Calculated properties

Task: estimate the DFT (r2SCAN) result for Hf2WAu (space group P4/mmm).
Answer: cell volume V 75.28 Å³, number of atoms in the cell 4 and volume per atom 18.82 Å³

Q: What does PET-OMat-S (machine-learned potential) give for CaAgAs (space group F-43m)?
A: The cell volume V (Z = 4) is 286.4 Å³.

Task: estimate the MACE-MPA-0 (machine-learned potential) result for In2Ga3AlAs3P3 (space group Cm).
Answer: cell volume V (Z = 2) 576.9 Å³ and volume per atom 24.04 Å³

Task: estimate the DFT (r2SCAN) result for O1-nickel dioxide.
Answer: cell volume V (Z = 1) 30.75 Å³

Q: What does DFT (r2SCAN) give for PrNi3Sb2 (space group C2/m)?
A: The cell volume V is 651.6 Å³ and the number of atoms in the cell is 36.

Task: estimate the DFT (r2SCAN) result for Gd3Mg2AlSi2O12 (space group I41/acd).
Answer: cell volume V (Z = 8) 1818 Å³ and volume per atom 11.36 Å³

Q: What does r²SCAN+rVV10 give for Cs4Cd3Te7 (space group Cm)?
A: The cell volume V is 1162 Å³, the number of formula units Z is 2 and the volume per atom is 41.50 Å³.

Task: estimate the r²SCAN+rVV10 result for RbBiGeS4 (space group P21/c).
Answer: cell volume V (Z = 4) 753.8 Å³